Calculated properties

rev-vdW-DF2 run on Ge2HfCl7F (No. 8) (remark: doubtful) finished: average electron effective mass = 0.68 m_0
r2SCAN+rVV10 run on KGaGeSe3 (No. 63) finished: average electron effective mass = 0.20 m_0
GLLB-SC run on CdTiO3 (No. 140) finished: average electron effective mass = 0.37 m_0
r2SCAN+rVV10 run on Bi3AlS6 (Cmc21) finished: average electron effective mass = 0.44 m_0
DFT-r2SCAN run on Ba2Cu2HfSe5 (No. 12) (remark: doubtful: the gap is so narrow that the bands may be inverted) finished: average electron effective mass = 0.40 m_0
DFT-r2SCAN run on CaGaAlTe4 (No. 125) finished: average electron effective mass = 0.26 m_0
DFT-r2SCAN run on SiO2 (No. 12) finished: average electron effective mass = 0.69 m_0; vs experimental value: SiO2 (amorphous): electron mass = 0.5 m_e (film, tunnelling effective mass, thermally grown thin oxide, Fowler-Nordheim tunnelling)
r2SCAN+U run on CrGeNbO6 (No. 102) finished: average electron effective mass = 2.40 m_0
r2SCAN+U run on CsMnTiOF5 (No. 74) finished: average electron effective mass = 1.90 m_0